Calculated properties

Within DFT-r2SCAN, Bi₂Se₅ in Fdd2 is found to have a unit cell volume of 2039 Å³, a number of formula units Z of 8 and a volume per atom of 36.41 Å³.

In4GaN5 in I4/m was studied in GFN1-xTB (tight binding), where its unit cell volume equals 272.2 Å³, its number of atoms in the cell equals 20 and its volume per atom equals 13.61 Å³.

Cd₅S₄Se in Immm was studied in DFT (LDA), where its unit cell volume equals 399.6 Å³ and its number of formula units Z equals 2.

Within r2SCAN+rVV10, K₂ScCuP₂ in P4̄m2 is found to have a unit cell volume of 137.9 Å³ and a number of atoms in the cell of 6.

Sr2ZnO2I2 in I4/mmm was studied in rVV10, where its unit cell volume equals 334.8 Å³ and its number of formula units Z equals 2.

Within r2SCAN+rVV10, CsCdP in P2₁3 is found to have a unit cell volume of 369.2 Å³ and a number of formula units Z of 4.

CsLiTe in P4/nmm was studied in DFT-PBEsol, where its unit cell volume (Z = 2) equals 204.0 Å³.

Sc₂HfTiIr₃ in Cm was studied in DFT-r2SCAN, where its unit cell volume equals 255.9 Å³, its number of atoms in the cell equals 14 and its volume per atom equals 18.28 Å³.

Pd in Fm3̄m was studied in optB88-vdW, where its unit cell volume equals 60.96 Å³ and its number of atoms in the cell equals 4.

Within SevenNet-l3i5 (machine-learned potential), cubic ZrCuF₆ is found to have a unit cell volume (32 atoms) of 537.7 Å³.

Within DFT-r2SCAN, Sr2AlO4 in I4/mmm is found to have a unit cell volume (14 atoms) of 180.0 Å³.

C₁₀H₁₀F₆BrN₂P in C2/m was studied in PET-MAD-S 1.6+D3(BJ) (machine-learned potential), where its unit cell volume (Z = 2) equals 699.5 Å³.

Within HSEsol+SOC, ZnGePAs in Cc is found to have a unit cell volume of 332.7 Å³ and a number of formula units Z of 4.

Within DFT (LDA), LaYCN₂O₂ in P3m1 is found to have a unit cell volume of 102.1 Å³, a number of atoms in the cell of 7 and a volume per atom of 14.59 Å³.

wurtz-stannite Cu₂ZnSiS₄ was studied in DFT-PBEsol, where its unit cell volume (Z = 2) equals 281.2 Å³.

Within DFT-r2SCAN, Mg₃Ga₁₃ in Amm2 is found to have a unit cell volume (32 atoms) of 575.7 Å³.

CdSr₃F₈ in C2/m was studied in DFT-PBEsol, where its unit cell volume equals 365.6 Å³, its number of formula units Z equals 2 and its volume per atom equals 15.23 Å³.

Within DFT-r2SCAN, HfIrCuSn in F4̄3m is found to have a unit cell volume of 266.6 Å³ and a number of atoms in the cell of 16.

Within DFT-r2SCAN, RuSn₂ in I4/mcm is found to have a unit cell volume (Z = 4) of 234.9 Å³.

Within DFT-r2SCAN, AuTaO₄ in P2₁/c is found to have a unit cell volume of 140.8 Å³ and a number of atoms in the cell of 12.

KTlPb2Br6 in R3 was studied in DFT-PBEsol, where its unit cell volume (hexagonal axes, Z = 3) equals 1116 Å³ and its volume per atom equals 37.21 Å³.

Within MS2, GaB₂P₃ in I4̄m2 is found to have a unit cell volume of 171.6 Å³ and a number of atoms in the cell of 12.

Within DFT-r2SCAN, ScCoSi in P4/nmm is found to have a unit cell volume (6 atoms) of 90.36 Å³.

ε-Ti₂N in P4₂/mnm was studied in DFT-HSE06, where its unit cell volume (6 atoms) equals 72.40 Å³.

AuAg in R3̄m was studied in BEEF-vdW, where its unit cell volume (hexagonal axes) equals 111.3 Å³ and its number of formula units Z equals 3.

SbCu in P6₃/mmc was studied in DFT-r2SCAN, where its unit cell volume (4 atoms) equals 77.08 Å³ and its volume per atom equals 19.27 Å³.

LiGaGe₂N₄ in I4̄2m was studied in r2SCAN+rVV10, where its unit cell volume (16 atoms) equals 172.3 Å³.

CaTiO₃ in Amm2 was studied in MS2, where its unit cell volume (10 atoms) equals 115.7 Å³.

CuGaSi₂O₆ in C2/c was studied in MACE-MPA-0 (machine-learned potential), where its unit cell volume equals 584.5 Å³, its number of formula units Z equals 4 and its volume per atom equals 14.61 Å³.

Within DFT-r2SCAN, Li₅BiO in P4/nmm is found to have a unit cell volume (Z = 2) of 233.4 Å³.

Cd3Si8P8Br6 in P312 was studied in r2SCAN+rVV10, where its unit cell volume (Z = 1) equals 618.2 Å³.

Within DFT-PBEsol, Na3Ca3Sb2Bi in P-62m is found to have a unit cell volume (9 atoms) of 258.4 Å³.